First-principles data

DFT (r2SCAN) gives Ba1 Ca4 Sr1 in No. 216 a d$_{NN}$(Ca–Ca) of 3.78 angstrom, a distance between the nearest barium and calcium atoms of 4.44 angstrom and a distance between the nearest strontium and calcium atoms of 4.44 angstrom. hybrid DFT (HSE06) predicts that Ta2PtCu3 in R-3m (on the lattice of Ta2PtAl3) has a calculated band gap of 0.00 eV. DFT (r2SCAN) predicts that Al3 Cu1 La1 in No. 107 has a CIE 1976 lightness of 81, a CIELAB a* of 0.00, a yellowness (b*) of 1 and a CIELAB chroma of 1. hybrid DFT (HSE06) gives Gd3 O6 Y1 in No. 206 a calculated E$_g$^dir of 5.33 eV, a volumetric mass density of 7.03 g/cm3 and a formation energy ΔE$_{cp}$ relative to the most competing phases of 0 meV per atom.